Computed values

With PBEsol, we obtain for MgCuZn3O5 (Imm2) a cell volume of 234.6 Å³, a number of atoms in the cell of 20 and a volume per atom of 11.73 Å³. With PBEsol, we obtain for Ni5Si (Cmmm) a cell volume (Z = 2) of 124.2 Å³. With HSE06, we obtain for Ba$_2$Sb (I4/mmm) a cell volume (Z = 4) of 525.5 Å³. With PBEsol, we obtain for ZnHg$_2$Cd$_2$Te$_5$ (R3m) a cell volume (hexagonal axes) of 991.0 Å³ and a number of formula units Z of 3. With r²SCAN+rVV10, we obtain for beta-Ag2Te (P21/c) a cell volume of 269.9 Å³ and a number of atoms in the cell of 12. With r2SCAN, we obtain for TiNb$_2$O$_7$ (titanium niobium oxide) (Cm) a cell volume (Z = 6) of 800.4 Å³. With r2SCAN, we obtain for Au$_2$TbLa$_2$As$_4$ (C2/m) a cell volume of 449.5 Å³ and a number of formula units Z of 2. Calculations on GaAl$_2$In$_2$P$_4$As (Imm2) with r²SCAN+D3(BJ)-ATM+SOC yield a cell volume (20 atoms) of 452.3 Å³ and a volume per atom of 22.62 Å³. With GFN1-xTB (tight binding), we obtain for In$_5$NP$_2$As$_2$ (R3m) a cell volume (hexagonal axes) of 747.9 Å³ and a number of formula units Z of 3. With r²SCAN+rVV10, we obtain for BiCl (P-3m1) a cell volume of 399.1 Å³ and a number of formula units Z of 6. Calculations on Ga$_2$InBP$_4$ (Pm) with r2SCAN yield a cell volume of 153.8 Å³ and a number of formula units Z of 1. With revPBE, we obtain for chalcopyrite SnMgAs$_2$ a cell volume (16 atoms) of 478.6 Å³ and a volume per atom of 29.91 Å³. Calculations on TlLaS$_2$ (R-3m) with PBEsol yield a cell volume (hexagonal axes, Z = 3) of 336.0 Å³ and a volume per atom of 28.00 Å³. With r²SCAN+rVV10, we obtain for Hg$_2$GeTe$_4$ (I-4) a cell volume (Z = 2) of 456.0 Å³. Calculations on Sc$_6$TeSe (Amm2) with PET-OMAD-S (machine-learned potential) yield a cell volume of 346.4 Å³ and a number of formula units Z of 2. Calculations on MnZnSnCuSe$_4$ (C2) with SevenNet-0 (machine-learned potential) yield a cell volume of 409.3 Å³ and a number of formula units Z of 2.